Computed values

Compound  Space group  Method  Remark  Result
NbGaO4  P2_1/c  r2SCAN  -  cell volume (Z = 2) 130.8 Å³; volume per atom 10.90 Å³
ZnAgTi4  P4/mmm  PBEsol  -  cell volume 96.86 Å³; number of atoms in the cell 6; volume per atom 16.14 Å³
InGa3PSb3  P3m1  r2SCAN  -  conventional cell volume 225.4 Å³; number of formula units Z 1
InCu2Rh  I-4m2  LDA  -  volume of the unit cell 109.1 Å³; number of atoms in the cell 8
AlSrLiF6 (LiSAF)  -  PBE0  -  volume of the unit cell (Z = 2) 231.1 Å³; volume per atom 12.84 Å³
Au2PdSr  R-3m  r2SCAN  -  cell volume (hexagonal axes) 756.7 Å³; number of formula units Z 9
SnLa4SeS2  P2/m  r²SCAN+rVV10  -  conventional cell volume 228.1 Å³; number of atoms in the cell 8
zircon-type LuVO4  I41/amd  PBEsol  -  conventional cell volume 304.7 Å³; number of formula units Z 4; volume per atom 12.70 Å³
InNiK2F7  Ima2  PBE+U  -  volume of the conventional unit cell (44 atoms) 702.2 Å³
Pb7Ge5O16  Pm  r2SCAN  -  unit-cell volume (28 atoms) 477.1 Å³
SnIn3Au2Ag10  Pmmm  r2SCAN  -  cell volume 296.7 Å³; number of formula units Z 1
MgCu2GeSe4  I-42m  PET-MAD-S 1.6 (machine-learned potential)  -  unit cell volume 363.1 Å³; number of formula units Z 2; volume per atom 22.70 Å³
Pb4C3Ge  P-4m2  r2SCAN  -  unit cell volume 174.5 Å³; number of atoms in the cell 8
monoclinic Li2CO3  -  SevenNet-0 (machine-learned potential)  -  unit cell volume (24 atoms) 247.7 Å³; volume per atom 10.32 Å³
Ge5SSe2Te2  R-3m  PBEsol  -  cell volume (hexagonal axes) 678.0 Å³; number of formula units Z 3
MgO  F-43m  r2SCAN  -  cell volume 95.12 Å³; number of atoms in the cell 8
WTe2O8  P-3m1  r²SCAN+rVV10  doubtful  unit cell volume 138.7 Å³; number of formula units Z 1; volume per atom 12.61 Å³
ZnCu2MgO4  P3m1  PBEsol  -  cell volume V 92.26 Å³; number of formula units Z 1; volume per atom 11.53 Å³
W2VTa3C3  P3m1  TM  -  volume of the unit cell (9 atoms) 115.2 Å³
rock-salt ScS  Fm-3m  PET-OMAD-S (machine-learned potential)  -  unit cell volume (Z = 4) 136.2 Å³
ZrYSe3  C2  r²SCAN+rVV10  -  unit cell volume (20 atoms) 511.0 Å³
Ta4SeS7  Pm  rev-vdW-DF2  -  unit cell volume 233.8 Å³; number of formula units Z 1
Al2Mg6Sr  P4/mmm  r2SCAN  -  unit-cell volume (Z = 1) 218.1 Å³; volume per atom 24.24 Å³
MgAg2GeSe4  I-4  HSE06  -  unit cell volume 417.1 Å³; number of atoms in the cell 16; volume per atom 26.07 Å³
RhAsTe  P2_13  PET-OMAD-S (machine-learned potential)  -  unit-cell volume (Z = 4) 234.4 Å³; volume per atom 19.53 Å³
ScAlN2  R-3m  r²SCAN-L  -  volume of the unit cell (hexagonal axes) 235.2 Å³; number of formula units Z 6
ordered Mg0.75Zn0.25O  Pm-3m  rigid-ion Morse (force field)  -  volume of the unit cell (8 atoms) 75.28 Å³
GaCr2V2Se8  Imm2  PBEsol  -  unit cell volume 503.4 Å³; number of formula units Z 2
Pd16Co2Ge9  Amm2  r2SCAN  -  cell volume V 805.1 Å³; number of atoms in the cell 54; volume per atom 14.91 Å³
RuGdC2  Cmcm  r2SCAN  -  conventional cell volume 210.9 Å³; number of atoms in the cell 16
Sn2USrS6  R3  r²SCAN+rVV10  -  cell volume V (hexagonal axes) 798.3 Å³; number of formula units Z 3
GaAlTe2  Cmc21  r²SCAN+rVV10  -  cell volume 1494 Å³; number of formula units Z 12